compound, space group, theory, cell volume per atom [Å3/atom]
Ti4WNi3, P4/mmm, DFT-LDA, 13.3